First-principles data

BaBAsO5 in P3121
functional: derived from a search for surface states (r2SCAN)
semilocal E$_g$(surface)/E$_g$(bulk): 94 %

monoclinic InTa$_3$O$_9$ in P2$_1$/m, no. 11
functional: derived from a search for surface states (r2SCAN)
semilocal E$_g$(surface)/E$_g$(bulk): 82 %